Computed values

Within DFT (r2SCAN), C40 VSi2 [No. 181] is found to have a ρλ product along the least favorable axis of 22.1 ×10⁻¹⁶ Ω m² and a current spin polarization of -15 %.

Y3Se2S2 [C2/m] was studied in r2SCAN+rVV10, where its ρλ product along the least favorable axis equals 37.3 ×10⁻¹⁶ Ω m².

Au7 Ca1 In2 Si2 [No. 12] was studied in DFT (r2SCAN), where its ρλ product along the least favorable axis equals 23.4 ×10⁻¹⁶ Ω m².

Y3RuCu2 [P4/mmm] was studied in DFT (r2SCAN), where its ρλ product along the least favorable axis equals 13.7 ×10⁻¹⁶ Ω m².